lithium indium telluride (LiInTe2) [I4/mcm] | GGA-PBEsol | cell volume 448.8 Å³ | number of atoms in the cell 16
GdPt [Fm-3m] | GGA-PBE | volume of the unit cell (Z = 4) 197.0 Å³
Ag3Sn [P63/mmc] | GGA-PBEsol | volume of the unit cell (8 atoms) 145.4 Å³
NbNiPt [C2/c] | GGA-PBEsol | volume of the conventional unit cell (12 atoms) 170.2 Å³ | volume per atom 14.18 Å³
GdTiSi2 [Pmn21] | GGA-PBE | unit cell volume 147.5 Å³ | number of atoms in the cell 8
Ba6IrAgAu2 [R3] | r²SCAN | unit cell volume (hexagonal axes) 1280 Å³ | number of formula units Z 3 | volume per atom 42.68 Å³
Zr5NbFe3Zn3 [Cmm2] | r²SCAN | cell volume V (Z = 2) 411.1 Å³
magnesium oxide (MgO) | rigid-ion Morse (force field) | unit-cell volume 76.24 Å³ | number of atoms in the cell 8 | volume per atom 9.530 Å³
HfV3P2 [I4mm] | PET-OMAD-S (machine-learned potential) | unit cell volume (Z = 2) 163.4 Å³ | volume per atom 13.61 Å³
P [I4/mmm] | r²SCAN+rVV10 | unit-cell volume (4 atoms) 64.72 Å³
mercurous sulfate (Hg2SO4) [P2/c] | MACE-MPA-0+D3(BJ) (machine-learned potential) | unit-cell volume (14 atoms) 242.9 Å³
NaAcBe2H8 [P-3] | r²SCAN | cell volume V 140.2 Å³ | number of formula units Z 1 | volume per atom 11.68 Å³